{"compound": "GaP(110) (F-43m)/GaAs(100) (F-43m) heterojunction, lattice match 2", "method": "r2SCAN+rVV10 with HSE06 band edges", "valence offset (film less substrate) [eV]": -0.281, "conduction offset (film less substrate) [eV]": 0.626}
{"compound": "Y3BiO6", "space_group": "R-3, #148", "system": "Ag_Y", "method": "the study of a defect (r2SCAN, against HSE06's band edges)", "defect's formation energy in mid-gap, under the growth that favours it [eV]": -1.15}
{"compound": "InPSTe2", "space_group": "Imm2, #44", "system": "at 0.5 GPa", "method": "PBEsol", "remark": "doubtful: it relaxed to a cell whose proportions differ from the given one's by over 8%", "volume [Å³/atom]": 25}
{"compound": "Ba2InGa3O8", "space_group": "R-3m", "method": "r2SCAN", "mean electron effective mass [m_e]": 0.30}
{"compound": "AgCuAl2S4", "space_group": "I-42m, #121", "method": "HSE06", "theoretical smallest direct gap [eV]": 2.639, "hole mass (harmonic mean over directions) [m_e]": 0.650}
{"compound": "Ge2STe", "space_group": "Cm", "system": "+1.5% biaxial strain in the (100) plane, other dimensions held", "method": "PBEsol", "lowest optical phonon at the zone centre (negative if imaginary) [cm⁻¹]": 41.98}
{"compound": "β-TeI", "method": "r2SCAN+rVV10", "distance to the next valence band [eV]": 0.13}
{"compound": "Sr8RhAgAu2", "space_group": "P2/m, #10", "method": "r2SCAN", "elastic constant (C11) [GPa]": 34.9, "elastic constant (C12) [GPa]": 14.5, "elastic constant (C13) [GPa]": 16.6, "elastic constant (C22) [GPa]": 30.0, "elastic constant (C23) [GPa]": 18.4, "elastic constant (C33) [GPa]": 33.1}
{"compound": "La5Al4", "space_group": "C2/m, #12", "method": "r2SCAN", "nearest neighbours (Al–Al) [Å]": 2.61, "nearest neighbours (La–Al) [Å]": 3.17, "nearest neighbours (La–La) [Å]": 3.24}
{"compound": "Sc4S3", "space_group": "Pm-3m, #221", "method": "r2SCAN", "shear modulus [GPa]": 56, "Young's modulus [GPa]": 142}
{"compound": "Cs2TlCl3", "space_group": "Immm, #71", "method": "HSE06", "remark": "without LO-TO splitting", "highest zone-center phonon frequency [cm-1]": 122}
{"compound": "LaF3", "space_group": "Pmmn, #59", "method": "HSE06", "theoretical band gap [eV]": 8.8, "observed": "LaF3 (P-3c1): band gap 9.7 eV"}
{"compound": "Pt2NiGa", "space_group": "I4/mmm, #139", "method": "PBEsol", "transverse speed of sound in a polycrystal [km/s]": 2.161, "elastic Debye temperature [K]": 303.7}
{"compound": "NaSb(CO3)(SO4)", "space_group": "P21, #4", "method": "r2SCAN", "electrons per atom (filled shells, S 3p)": 1.2, "band centre from the valence band top (filled shells, S 3p) [eV]": -6.66, "electrons per atom (filled shells, O 2p)": 4.8, "band centre from the valence band top (filled shells, O 2p) [eV]": -3.27}
{"compound": "CsMgCd3As3", "space_group": "Pmm2, #25", "method": "r2SCAN+rVV10 shifted to the HSE06 gap", "refractive index at 589 nm (along a)": 3.82, "refractive index at 589 nm (along b)": 3.71, "refractive index at 589 nm (along c)": 3.65}
{"compound": "Ba2V3O9", "space_group": "P21, #4", "system": "-0.5% equibiaxial strain in (001)", "method": "HSE12", "net magnetic moment [μB/atom]": 0.1}
{"compound": "amorphous Se-As-Ge (35 at.% As and 13 at.% Ge, balance Se)", "method": "r2SCAN+rVV10", "remark": "a learned potential made the glass; this method failed its lab check; its conductivities tend to be low", "Allen-Feldman thermal conductivity (600 K) [W/(m K)]": 0.143}
{"compound": "CaZr35", "space_group": "P-6m2, #187", "method": "r2SCAN", "bulk modulus [GPa]": 91}
{"compound": "ScFeC2", "space_group": "P4/nmm, #129", "system": "(001) surface plane, terminated by ScC over C", "method": "r2SCAN", "tensile surface stress averaged over directions [N/m]": 4.0}
{"compound": "RbPu2Br6", "space_group": "P-31m, #162", "method": "r2SCAN+rVV10 shifted to the HSE06 gap", "refractive index at 589 nm (across c)": 1.85, "refractive index at 589 nm (along c)": 1.93}
{"compound": "MgRh2Bi", "space_group": "Fm-3m, #225", "method": "r2SCAN", "Curie temperature [K]": 240, "mean field temperature [K]": 329, "Curie Weiss temperature [K]": 329, "magnon bandwidth [meV]": 712}
{"compound": "ScTi2Ru3", "space_group": "Cmmm, #65", "method": "r2SCAN", "density [g/cm³]": 8.19, "energy above competing phases [meV/atom]": 11, "cohesive energy [eV/atom]": 6.13, "states at Fermi level [per eV per atom]": 0.29}
{"compound": "FeIr4Zn2Ge", "space_group": "P4/mmm", "method": "r2SCAN", "states at the Fermi level per eV per atom of its element (Fe 3d)": 0.16, "states at the Fermi level per eV per atom of its element (Ir 5d)": 0.22, "states at the Fermi level per eV per atom of its element (Zn 3d)": 0.008, "states at the Fermi level per eV per atom of its element (Ge 4s)": 0.014, "states at the Fermi level per eV per atom of its element (Ge 4p)": 0.066}
{"compound": "KEuMo2O8", "space_group": "P-1, #2", "method": "r2SCAN", "site moments (Eu) [μB]": 5.95}
{"compound": "Y4Pd3Cu", "space_group": "Pmm2, #25", "method": "r2SCAN", "unscreened plasma energy of free electrons [eV]": 4.11, "least unscreened plasma energy over polarisations [eV]": 3.05, "lowest plasmon [eV]": 11.72, "plasmonic quality −ε1/ε2 at 633 nm": 0.22, "sunlight absorbed by an opaque piece [%]": 41, "daylight through a 10 nm film [%]": 34}
{"compound": "CsIr2Si2", "space_group": "I4/mmm, #139", "method": "r2SCAN", "net magnetic moment [μB/atom]": 0.0}
{"compound": "Ti7MnAl24", "space_group": "P4/mmm", "method": "r2SCAN", "remark": "the magnetic order is undecided", "largest atomic moment [μB]": 2.83, "magnetisation [T]": 0.05, "size of the spin polarisation at Fermi level [%]": 6, "lead of parallel spins over the best other order [meV per magnetic atom]": 0.0}
{"compound": "Ba3Hf2O5S2", "space_group": "I4/mmm, #139", "method": "r2SCAN", "rms displacement at 298 K (Ba, c) [Å]": 0.095, "rms displacement at 298 K (Ba, perpendicular to c) [Å]": 0.079, "rms displacement at 298 K (Hf, c) [Å]": 0.060, "rms displacement at 298 K (Hf, perpendicular to c) [Å]": 0.060, "rms displacement at 298 K (O, c) [Å]": 0.092, "rms displacement at 298 K (O, perpendicular to c) [Å]": 0.087}
{"compound": "Sb3O4F", "space_group": "Cc", "method": "r2SCAN+rVV10", "mean Bader basin volume (Sb) [Å³]": 20.6, "mean Bader basin volume (O) [Å³]": 14.4, "mean Bader basin volume (F) [Å³]": 16.2}
{"compound": "Y2MnIr4P3", "space_group": "P-4m2, #115", "method": "r2SCAN", "states at the Fermi level per eV per atom of its element (Y 4d)": 0.55, "states at the Fermi level per eV per atom of its element (Mn 3d)": 0.53, "states at the Fermi level per eV per atom of its element (Ir 5d)": 0.23, "states at the Fermi level per eV per atom of its element (P 3p)": 0.16}
{"compound": "CuAuGa2Se4", "space_group": "I-4, #82", "method": "r2SCAN", "formation energy [eV/atom]": -0.5}
{"compound": "NaMg2V3O10", "space_group": "P-1, #2", "method": "r2SCAN shifted to the HSE06 gap", "refractive index at long wavelengths": 1.96, "electronic permittivity": 3.84, "refractive index at 589 nm": 2.01, "birefringence at long wavelengths": 0.126, "birefringence at 589 nm": 0.135, "Abbe number": 24}